Simulation summary

Within r2SCAN+rVV10, amorphous Ti85Bi8Si7 oxide (remark: a learned potential made the glass) is found to have a Cahill-Pohl minimum thermal conductivity at 300 K of 1.1 W/m-K, a Cahill–Pohl κ_min in the high-temperature limit of 1.3 W/m-K, a longitudinal elastic wave speed of 5.98 km s⁻¹ and a shear wave speed of 3.14 km s⁻¹.
Holes in BiO3Zn [R3, rhombohedral] was studied in HSE06 + spin-orbit coupling, where its maximum power factor divided by relaxation time at 300 K equals 18 ×10¹⁰ W/(m K² s), its maximum power factor divided by relaxation time at 600 K equals 28 ×10¹⁰ W/(m K² s) and its maximum power factor divided by relaxation time at 900 K equals 31 ×10¹⁰ W/(m K² s).